Q: What does r2SCAN+U give for AgCoO2 (space group P63/mmc) (at 600 K)?
A: The median free path ℓ of the phonons that carry heat is 35 nm, the median heat-carrier speed is 4.6 km/s and the median phonon scattering time for heat-carrying modes is 7.4 ps.

Task: estimate the r²SCAN result for HfTiSnO6 (space group P4_2nm) (temp. 300 K).
Answer: median free path ℓ of the phonons that carry heat 40 nm, median heat-carrier speed 3.4 km/s and median phonon scattering time for heat-carrying modes 9.4 ps

Task: estimate the r²SCAN result for D022 VPt3 (space group I4/mmm) (temp. 600 K).
Answer: median free path ℓ of the phonons that carry heat 5.9 nm, median heat-carrier speed 1.8 km/s and median phonon scattering time for heat-carrying modes 3.2 ps

Q: What does r2SCAN+rVV10 give for monoclinic InSe (temp. 300 K)?
A: The median free path ℓ of the phonons that carry heat is 40 nm, the median heat-carrier speed is 1.8 km/s and the median phonon scattering time for heat-carrying modes is 22 ps.

Q: What does r2SCAN+U give for perovskite DyFeO3 (temp. 600 K)?
A: The median free path ℓ of the phonons that carry heat is 21 nm, the median heat-carrier speed is 2.9 km/s and the median phonon scattering time for heat-carrying modes is 6.5 ps.

Task: estimate the r²SCAN result for CaZrV2O8 (space group I-4m2) (at 600 K).
Answer: median free path ℓ of the phonons that carry heat 6.3 nm, median heat-carrier speed 3.4 km/s and median phonon scattering time for heat-carrying modes 1.4 ps

Q: What does r²SCAN give for AgAlCr4S8 (space group F-43m) (temp. 600 K)?
A: The median free path ℓ of the phonons that carry heat is 50 nm, the median heat-carrier speed is 2.9 km/s and the median phonon scattering time for heat-carrying modes is 19 ps.

Q: What does r²SCAN give for MgZnS2 (space group P-4m2) (at 600 K)?
A: The median free path ℓ of the phonons that carry heat is 40 nm, the median heat-carrier speed is 2.9 km/s and the median phonon scattering time for heat-carrying modes is 12 ps.

Q: What does r²SCAN give for La4CuO7 (space group C2/m) (temp. 300 K)?
A: The median free path ℓ of the phonons that carry heat is 25 nm, the median heat-carrier speed is 2.9 km/s and the median phonon scattering time for heat-carrying modes is 8.8 ps.

Q: What does r2SCAN+rVV10 give for chalcopyrite CuGaTe2 (space group I-42d) (temp. 300 K)?
A: The median free path ℓ of the phonons that carry heat is 200 nm, the median heat-carrier speed is 2.1 km/s and the median phonon scattering time for heat-carrying modes is 99 ps.

Q: What does r²SCAN give for IrPTe (space group Pbca) (temp. 600 K)?
A: The median free path ℓ of the phonons that carry heat is 56 nm, the median heat-carrier speed is 2.5 km/s and the median phonon scattering time for heat-carrying modes is 28 ps.

Task: estimate the r2SCAN+rVV10 result for BaS3 (space group P-42_1m) (temp. 600 K).
Answer: median free path ℓ of the phonons that carry heat 16 nm, median heat-carrier speed 2.5 km/s and median phonon scattering time for heat-carrying modes 5.2 ps

Q: What does r2SCAN+rVV10 give for KLaSiSe4 (space group P2_1) (temp. 300 K)?
A: The median free path ℓ of the phonons that carry heat is 12 nm, the median heat-carrier speed is 1.6 km/s and the median phonon scattering time for heat-carrying modes is 7.3 ps.

Task: estimate the r²SCAN result for Eu2GeOsO8 (space group C2) (temp. 600 K).
Answer: median free path ℓ of the phonons that carry heat 12 nm, median heat-carrier speed 2.5 km/s and median phonon scattering time for heat-carrying modes 4.1 ps

Task: estimate the r²SCAN result for Na2PdCl4 (space group P4/ncc) (temp. 300 K).
Answer: median free path ℓ of the phonons that carry heat 15 nm, median heat-carrier speed 1.6 km/s and median phonon scattering time for heat-carrying modes 8.1 ps

Task: estimate the r2SCAN+U result for Ba3Fe2PdO9 (space group P-3m1) (temp. 300 K).
Answer: median free path ℓ of the phonons that carry heat 15 nm, median heat-carrier speed 3.2 km/s and median phonon scattering time for heat-carrying modes 4.3 ps

Task: estimate the r²SCAN result for Ca2ZnMoO6 (space group R3) (temp. 300 K).
Answer: median free path ℓ of the phonons that carry heat 14 nm, median heat-carrier speed 3.0 km/s and median phonon scattering time for heat-carrying modes 4.4 ps

Task: estimate the r²SCAN result for CaMgO2 (space group Pmmn) (temp. 300 K).
Answer: median free path ℓ of the phonons that carry heat 9.6 nm, median heat-carrier speed 4.7 km/s and median phonon scattering time for heat-carrying modes 2.4 ps

Q: What does r²SCAN give for orthorhombic Ca2Si (temp. 600 K)?
A: The median free path ℓ of the phonons that carry heat is 5.5 nm, the median heat-carrier speed is 2.7 km/s and the median phonon scattering time for heat-carrying modes is 1.9 ps.

Task: estimate the r²SCAN result for MoFeSi (space group F-43m) (temp. 300 K).
Answer: median free path ℓ of the phonons that carry heat 63 nm, median heat-carrier speed 3.8 km/s and median phonon scattering time for heat-carrying modes 16 ps

Q: What does r²SCAN give for Mn2CoGe (space group Imm2) (temp. 600 K)?
A: The median free path ℓ of the phonons that carry heat is 3.4 nm, the median heat-carrier speed is 2.7 km/s and the median phonon scattering time for heat-carrying modes is 1.2 ps.

Task: estimate the r2SCAN+rVV10 result for Ba2Ca2As2O (space group I4/mmm) (temp. 300 K).
Answer: median free path ℓ of the phonons that carry heat 36 nm, median heat-carrier speed 2.4 km/s and median phonon scattering time for heat-carrying modes 12 ps

Task: estimate the r²SCAN result for quartz-type BAsO4 (space group P3_121) (temp. 600 K).
Answer: median free path ℓ of the phonons that carry heat 37 nm, median heat-carrier speed 3.9 km/s and median phonon scattering time for heat-carrying modes 8.6 ps

Task: estimate the r2SCAN+rVV10 result for Ca4As2Te (space group Fd-3m) (temp. 600 K).
Answer: median free path ℓ of the phonons that carry heat 12 nm, median heat-carrier speed 1.9 km/s and median phonon scattering time for heat-carrying modes 6.2 ps